Simulation summary

crystal  symmetry  method  result
Br<sub>2</sub>CaN<sub>2</sub>Sr<sub>3</sub>  Pm  PET-OMAD-S (machine-learned potential)  mean coefficient of linear thermal expansion at T = 300 K 19.00 ×10⁻⁶ K⁻¹; Grüneisen coefficient at a temperature of 300 K 1.662; isobaric heat capacity at 300 K 190.96 J/(mol K); entropy at 298.15 K 273.44 J/(mol K)
FeAs4  C2/m  r²SCAN  phonon entropy at 50 K 8.0 J/(mol K); phonon entropy at 100 K 36.5 J/(mol K); phonon entropy at 200 K 95.5 J/(mol K); phonon entropy at 298 K 139.0 J/(mol K); phonon entropy at 600 K 222.0 J/(mol K); phonon entropy at 1000 K 285.0 J/(mol K)
AlAsGa<sub>3</sub>P<sub>3</sub>  Pm  PBEsol  minimum optical phonon frequency ω<sub>min</sub> at the Γ point (imaginary modes negative) 62.06 cm⁻¹; mean coefficient of linear thermal expansion at T = 300 K 4.842 ×10⁻⁶ K⁻¹; Grüneisen coefficient at a temperature of 300 K 0.673; isobaric heat capacity at 300 K 175.84 J/(mol K); entropy at 298.15 K 212.32 J/(mol K)
Nb2Al3  C2/m  PBEsol+DMFT  Sommerfeld coefficient γ 5.675 mJ/(mol K²)
Ta2CoAl3  P63/mmc  PBEsol+DMFT  Sommerfeld coefficient γ 16.116 mJ/(mol K²)
intermetallic MgGa<sub>2</sub>Al  P4/mmm  r²SCAN  distance to the convex hull 87 meV per atom; cohesive energy per atom 2.77 eV atom⁻¹; DOS at the Fermi level 0.34 per eV per atom; bare Sommerfeld coefficient 3.20 mJ/(mol K²); volumetric mass density 4.54 g/cc
S<sub>2</sub>SeTe<sub>5</sub>V<sub>2</sub>W<sub>2</sub>  Cm  PBEsol+DMFT  Sommerfeld coefficient γ 18.74 mJ/(mol K²)
intermetallic V<sub>5</sub>Tl  Cmmm  PBEsol+DMFT  Sommerfeld coefficient γ 13.296 mJ/(mol K²)